Calculated properties

When tetragonal HfH2(101)/monoclinic ScAl3N4(010) [wurtzite (11-20)] is calculated with r2SCAN+rVV10 (remark: this method failed a lab check: work of separation), the work of separation is 1.73 J/m2.

We ran DFT (r2SCAN) on ZnP3O9 (Cc) and found that its O a-axis RMS displacement at 298 K is 0.115 Å, its rms vibrational amplitude of O in the b direction at 298 K is 0.121 Å and its 298 K rms displacement ⟨u_c²⟩^(1/2) of oxygen atoms is 0.116 Å.

We ran hybrid DFT (HSE06) on V3Sr2O9 (No. 9) and found that its calculated band gap is 3.11 eV.

When CrBiAsO6 (No. 5) is calculated with r2SCAN+U, the elastic constant C11 is 321 GPa, the elastic constant C12 is 126 GPa, the elastic constant C13 is 97.5 GPa, the elastic constant C22 is 308 GPa, the elastic constant C23 is 92.7 GPa and the elastic constant C33 is 199 GPa.

When YAgSn (P63mc) is calculated with DFT (r2SCAN), the elastic constant C11 is 146 GPa, the elastic constant C12 is 69.2 GPa, the elastic constant C13 is 40.2 GPa, the elastic constant C33 is 119 GPa and the elastic constant C44 is 52.7 GPa.

When Sb2O6S (No. 18) is calculated with r2SCAN+rVV10, the minimum S–O interatomic distance is 1.47 Å and the minimum Sb–O interatomic distance is 1.96 Å.

We ran r2SCAN+rVV10 on La6GeSe4 (No. 63) and found that its germanium site moment is -0.04 μB.

We ran PBEsol+DMFT on niobium dioxide (No. 2) and found that its maximum dynamically screened moment of a d shell in the paramagnetic state is 0.119 μB, its largest equal-time local magnetic moment of any d shell is 1.428 μB and its mass enhancement m*/m is 1.144.

We ran DFT (r2SCAN) on Ta5HfC5 (No. 12) and found that its mean imaginary part of the interband dielectric function from 800 to 2500 nm is 32.

We ran r2SCAN with spin–orbit coupling on p-type conduction in Ni3K2S4 (No. 70) (remark: The undoped crystal's own electrons and holes change the coefficient by 10 μV/K or more up to 10¹⁸ per cm³ at 600 K and up to 10¹⁹ at 900 K, and the second set's often at heavier doping and lower temperature too. Those values, of which some even have their sign reversed, hang on the gap, and on giving electrons and holes the same relaxation time. r2SCAN usually makes a gap too narrow. HSE06 gives these bands a gap of 2.20 eV) and found that its Seebeck coefficient at room temperature and a carrier concentration of 1e+18 cm⁻³ is 690 μV/K, its Seebeck coefficient at room temperature and a carrier concentration of 1e+19 cm⁻³ is 491 μV/K, its Seebeck coefficient at room temperature and a carrier concentration of 1e+20 cm⁻³ is 293 μV/K and its Seebeck coefficient at room temperature and a carrier concentration of 1e+21 cm⁻³ is 101 μV/K.

We ran DFT (r2SCAN) on a-Hf21.7Zr11.7O66.7 (remark: a learned potential made the glass) and found that its low-frequency dielectric constant is 20.549.

When In5CoCe (No. 123) is calculated with DFT (r2SCAN), the imaginary part of the interband dielectric function at 3 eV is 16 and the imaginary part of the interband dielectric function at 5 eV is 8.0.

We ran DFT (r2SCAN) on Sn2Pt2Rh4B (No. 139) and found that its 5p orbital population per Sn atom (occupied states) is 2.4, its mean energy of the filled tin 5p states measured from the Fermi level is -4.63 eV, its 2p orbital population per B atom (occupied states) is 2.3 and its mean energy of the filled boron 2p states measured from the Fermi level is -5.61 eV.

We ran r2SCAN+U shifted to the HSE06 gap on FeCoLa2O6 (No. 225) and found that its optical absorption edge at 10 μm⁻¹ (direct transitions only) is 4.04 eV, its optical absorption coefficient for vertical transitions at a wavelength of 589 nm is 0.00 per μm and its theoretical maximum power conversion efficiency of a 0.5 μm thick solar cell from direct absorption is 0.0 %.

We ran HSE06+D3 on CuScTe2 (I-42d) and found that its static relative permittivity is 9.6.

When the (010) surface of NaPr2OsO6 (P21/c) (ending in O over O and Pr) is calculated with DFT (r2SCAN) (remark: 4f moments left out), the local moment on the osmium atoms nearest the surface is 1.15 μB.

We ran hybrid DFT (HSE06) on aluminum-site silicon adjacent to oxygen-site carbon in sapphire (aluminum oxide) (remark: C_O–Si_Al(+5) has rearranged away from the named sites; C_O–Si_Al(+5) may not be converged; the host may rearrange around C_O–Si_Al(+5); C_O(+4) may not be converged) and found that its binding energy E_b ((C_O–Si_Al)[5+] formed from C_O[4+] + Si_Al[+], > 0 is attractive) is -0.88 eV.

We ran r2SCAN with spin–orbit coupling on holes in CaCd2As2 (P-3m1) (remark: The undoped crystal's own electrons and holes change the coefficient by 10 μV/K or more up to 10¹⁸ per cm³ at 900 K, and the second set's often at heavier doping and lower temperature too. Those values hang on the gap, and on giving electrons and holes the same relaxation time. r2SCAN usually makes a gap too narrow. HSE06 gives these bands a gap of 0.87 eV) and found that its Seebeck coefficient at room temperature and a carrier concentration of 1e+18 cm⁻³ is 384 μV/K, its Seebeck coefficient at room temperature and a carrier concentration of 1e+19 cm⁻³ is 222 μV/K, its Seebeck coefficient at room temperature and a carrier concentration of 1e+20 cm⁻³ is 108 μV/K and its Seebeck coefficient at room temperature and a carrier concentration of 1e+21 cm⁻³ is 36 μV/K.

When monoclinic NdB3O6(10-1)/cubic Si(100) is calculated with r2SCAN+rVV10, the work of separation is 0.735 J/m2, the minimum distance across the interface d_min is 1.85 Å and the interface dipole potential is -0.683 eV.

We ran DFT (r2SCAN) on Ir2CsAs2 (No. 139) and found that its abs. cross section per particle volume (small sphere in water, 400–700 nm) is 12 μm²/μm³ and its abs. cross section per particle volume (small sphere in water, 700–1350 nm) is 5.4 μm²/μm³.

When ZrP2S6 (No. 146) is calculated with r2SCAN+rVV10, the energy separation between the two highest valence bands is 0.30 eV.

We ran DFT (r2SCAN) on Sn7Ag2Ca6 (No. 12) and found that its minimum Ag–Sn interatomic distance is 2.74 Å, its minimum Sn–Sn interatomic distance is 2.89 Å, its minimum Ca–Ag interatomic distance is 3.17 Å and its minimum Ca–Sn interatomic distance is 3.22 Å.

When a neutral cobalt-site vacancy in RuCo8S8 (No. 225) (Co-rich limit) is calculated with DFT (r2SCAN), the formation energy without structural relaxation is 0.77 eV and the total moment difference (final − initial) is 0.4 μB.

We ran DFT (r2SCAN) on IrPrP (No. 109) and found that its abs. cross section per particle volume (small sphere in water, 400–700 nm) is 18 μm²/μm³ and its abs. cross section per particle volume (small sphere in water, 700–1350 nm) is 5.9 μm²/μm³.

We ran DFT (r2SCAN) on Sn3CoY (No. 107) and found that its bulk modulus B_0 is 76 GPa.

We ran r2SCAN+rVV10 with HSE06 band edges on indium-site titanium in zinc blende indium arsenide (No. 216) (growth conditions most conducive to defect formation) and found that its formation energy E_f of the defect with charge +1 for a Fermi level at the top of the valence band is 1.00 eV and its formation energy E_f of the defect with charge 0 for a Fermi level at the top of the valence band is 1.43 eV.

When Pt5B2 (No. 15) is calculated with DFT (r2SCAN), the E_f is -0.22 eV atom⁻¹.

When BaGaSn2 (P21/m) is calculated with DFT (r2SCAN), the density of states at the Fermi energy is 0.25 per eV per atom.

We ran DFT (r2SCAN) on Ir-193 Mossbauer data on Zn15Ir (No. 187) and found that its Ir isomer shift relative to Ir metal is -1.07 mm/s.

We ran WC on Au2ScHgSi2 (No. 187) and found that its calculated band gap is 0.00 eV.

We ran DFT (r2SCAN) on Ni7GeSb2 (No. 139) and found that its partial DOS of Ni 3d states at E_F per eV and Ni atom is 0.28, its partial DOS of Ge 4s states at E_F per eV and Ge atom is 0.014, its partial DOS of Ge 4p states at E_F per eV and Ge atom is 0.20, its partial DOS of Sb 5s states at E_F per eV and Sb atom is 0.016 and its partial DOS of Sb 5p states at E_F per eV and Sb atom is 0.24.

We ran r2SCAN+U on a neutral Mo vacancy in YMoO3 (Pnma) (Mo-rich) and found that its energy of formation is 2.72 eV.